Formula & Symmetry & System & Method & Result & measured \\
\hline
lithium zinc phosphate & I$\bar{4}$, no. 82 & -1% uniaxial strain along [100] & HSE06+BSE & binding energy E$_{b}$ of the lowest-energy direct exciton 1.257 eV; lowest optically allowed excitonic transition energy 5.893 eV; refractive index at λ = 589 nm from the Bethe–Salpeter equation 1.697 & - \\
silver tetracyanoborate & P$\bar{4}$3m, no. 215 & -2% uniaxial strain along [001] & HSE06+BSE & binding energy E$_{b}$ of the lowest-energy direct exciton 1.839 eV; lowest optically allowed excitonic transition energy 4.310 eV; refractive index at λ = 589 nm from the Bethe–Salpeter equation 1.681 & - \\
C$_{14}$H$_{10}$N$_{4}$O$_{4}$ & P$\bar{1}$, no. 2 & - & HSE06+BSE & binding energy E$_{b}$ of the lowest-energy direct exciton 3.046 eV & - \\
barium thioaluminate & I422, no. 97 & (1 0 0)-oriented surface, 3.8 Å film & HSE06+BSE & binding energy E$_{b}$ of the lowest-energy direct exciton 1.601 eV; lowest optically allowed excitonic transition energy 2.951 eV & - \\
AgLi$_{7}$O$_{4}$ & P$\bar{4}$3m, no. 215 & - & HSE06+BSE & binding energy E$_{b}$ of the lowest-energy direct exciton 0.898 eV; lowest optically allowed excitonic transition energy 3.301 eV; refractive index at λ = 589 nm from the Bethe–Salpeter equation 1.929 & - \\
AlBrS & R3m, no. 160 & - & G0W0+BSE & binding energy E$_{b}$ of the lowest-energy direct exciton 0.406 eV; lowest optically allowed excitonic transition energy 4.503 eV; refractive index at λ = 589 nm from the Bethe–Salpeter equation 1.981 & - \\
Mg$_{2}$O$_{4}$Zr & Pbam, no. 55 & - & HSE06+BSE & binding energy E$_{b}$ of the lowest-energy direct exciton 0.745 eV; lowest optically allowed excitonic transition energy 4.841 eV; refractive index at λ = 589 nm from the Bethe–Salpeter equation 1.976 & - \\
Mg2SiO4 & I-42d & - & HSE06+BSE & binding energy E$_{b}$ of the lowest-energy direct exciton 0.784 eV; lowest optically allowed excitonic transition energy 5.655 eV; refractive index at λ = 589 nm from the Bethe–Salpeter equation 1.714 & Mg2SiO4 (olivine): refractive index 1.65 (at 589 nm, mean index) \\
Cl$_{6}$RbTa & R$\bar{3}$m, no. 166 & - & HSE06+BSE & binding energy E$_{b}$ of the lowest-energy direct exciton 2.298 eV; lowest optically allowed excitonic transition energy 2.524 eV & - \\
wurtzite beryllia & - & - & G0W0+BSE & binding energy E$_{b}$ of the lowest-energy direct exciton 0.695 eV; lowest optically allowed excitonic transition energy 10.53 eV; refractive index at λ = 589 nm from the Bethe–Salpeter equation 1.734 & exciton binding energy 175 meV (wurtzite), refractive index 1.719 (hexagonal, 293 K) \\
thallium(I) orthovanadate & Imm2, no. 44 & - & G0W0+BSE & binding energy E$_{b}$ of the lowest-energy direct exciton 0.472 eV; lowest optically allowed excitonic transition energy 3.352 eV; refractive index at λ = 589 nm from the Bethe–Salpeter equation 2.515 & - \\
BrCN & Pmmn, no. 59 & - & G0W0+BSE & binding energy E$_{b}$ of the lowest-energy direct exciton 2.537 eV; refractive index at λ = 589 nm from the Bethe–Salpeter equation 1.654 & - \\
Cl$_{2}$HIn & R$\bar{3}$m, no. 166 & - & HSE06+BSE & binding energy E$_{b}$ of the lowest-energy direct exciton 0.653 eV; lowest optically allowed excitonic transition energy 3.647 eV; refractive index at λ = 589 nm from the Bethe–Salpeter equation 2.112 & - \\
calcium molybdate & P4/nbm, no. 125 & - & HSE06+BSE & binding energy E$_{b}$ of the lowest-energy direct exciton 1.588 eV; lowest optically allowed excitonic transition energy 3.641 eV; reflectance at 589 nm 12.18 %; RI at 589 nm 2.072 & CaMoO4 (powellite, I41/a): refractive index 1.97 (at 589 nm, anisotropic crystal) \\
BeCN2 & I-42d & - & HSE06+BSE & binding energy E$_{b}$ of the lowest-energy direct exciton 0.917 eV; lowest optically allowed excitonic transition energy 5.235 eV; refractive index at λ = 589 nm from the Bethe–Salpeter equation 2.012 & - \\
Mg3WN4 & C2/m & - & HSE06+BSE & binding energy E$_{b}$ of the lowest-energy direct exciton 0.685 eV; lowest optically allowed excitonic transition energy 3.219 eV; refractive index at λ = 589 nm from the Bethe–Salpeter equation 2.446 & - \\